Formula	Symmetry	Functional	ΔE(f → empty bands) in the Hubbard-I limit [eV]
EuLiO6Ti2	R3	PBEsol	8.0
BeEuO4Si	I-4	PBEsol	3.5